Simulation summary

Calculations on monoclinic Fe2 Pd7 Pt3 (C2/m, No. 12) ([010]–[100] shear strain: +5.4%) with GGA-PBEsol yield a calculated energy band gap of 0.00 eV.
Calculations on triclinic Cu2 Ni1 O6 Ta1 (P1, No. 1) with r2SCAN+U yield a n(O 2p) per atom summed over filled states of 5.0 and an O 2p-band center vs. VBM (occupied states) of -3.15 eV.
Calculations on Ca4CuAuN2 (Amm2) with r²SCAN yield a compression modulus of 60 GPa.
With r2SCAN+U, we obtain for monoclinic Co1 Ir1 O6 Yb2 (C2/m, No. 12) a calculated energy band gap of 0.00 eV.
With r2SCAN+rVV10 shifted to the HSE06 gap, we obtain for ScPSe3S (P-1) a calculated E_onset − E_g of 0.33 eV, a direct-transition absorption onset at α = 10 × 10⁴ cm⁻¹ of 3.11 eV, an absorption coefficient at 589 nm from direct transitions of 0.40 per μm and an ideal solar cell efficiency for a 0.5 μm thick absorber with direct absorption only of 15.9 %.
With r2SCAN+U, we obtain for tetragonal Cu2 Mn1 O4 (I4_1/amd, No. 141) a calculated energy band gap of 0.40 eV.
Calculations on C12H44Cl6N6O4 (P-1) with r2SCAN+rVV10 yield a Bader partial charge averaged over C sites of 0.27 e, a Bader partial charge averaged over H sites of 0.30 e, a Bader partial charge averaged over O sites of -1.25 e, a Bader partial charge averaged over N sites of -1.12 e and a Bader partial charge averaged over Cl sites of -0.76 e.
Calculations on BaSc2(TeO3)4 (P-1) with r2SCANh (remark: without LO-TO splitting) yield a highest-frequency Γ mode without LO–TO splitting of 838 cm⁻¹.
Calculations on the Cmcm Fe3Al2Si4(021)/Fm-3m NaF(100) interface with r2SCAN+rVV10 yield a minimum atom–atom distance between film and substrate of 1.79 Å and an interface dipole (ID) of 2.21 eV.
With HSE06 + spin-orbit coupling, we obtain for holes in rhombohedral Bi1 F6 In1 (R-3, No. 148) a thermoelectric power at 900 K and a carrier density of 1e+18 cm⁻³ of 789 uV/K, a thermoelectric power at 900 K and a carrier density of 1e+19 cm⁻³ of 591 uV/K, a thermoelectric power at 900 K and a carrier density of 1e+20 cm⁻³ of 392 uV/K and a thermoelectric power at 900 K and a carrier density of 1e+21 cm⁻³ of 193 uV/K.
Calculations on spinel magnesium scandium selenide with r²SCAN yield a rigidity modulus of 23.5 GPa, an elastic modulus of 62.7 GPa, a Poisson's ratio σ of 0.33, a mass density of 4.09 g/cm^3, a B of 62.8 GPa and a universal elastic anisotropy (A_U) of 0.77.
With r²SCAN, we obtain for cubic bismuth germanate (I-43d, No. 220) a pressure shift rate of the highest-frequency vibrational mode of 4.5 cm-1/GPa, a mode gamma of the highest-energy phonon of 0.31, a minimum mode Grüneisen parameter γ_min (ω ≥ 50 cm-1) of -0.8 and a K_0 of 58 GPa.
Calculations on tetragonal Ba1 F1 Nb4 O5 (P4/mmm, No. 123) with r²SCAN yield a n(F 2p) per atom summed over filled states of 5.6 and an occupied F 2p band center relative to the Fermi level of -8.52 eV.
Calculations on MnPS4 (C2/m) (at 600 K) with r2SCAN+rVV10 yield an ω at 50% κ_ph accumulation of 92 cm⁻¹ and an ω at 90% κ_ph accumulation of 213 cm⁻¹.
With r2SCAN+rVV10, we obtain for monoclinic S6 Ti1 Zr2 (C2/m, No. 12) (T/K = 300) an ω at 50% κ_ph accumulation of 41 cm⁻¹ and an ω at 90% κ_ph accumulation of 128 cm⁻¹.
Calculations on triclinic calcium fluorovanadate (P-1, No. 2) (T/K = 300) with r²SCAN yield a lattice thermal conductivity along the a axis of 1.2 W/m-K, a κ_L along b of 1.1 W/m-K and a κ_L along c of 1.2 W/m-K.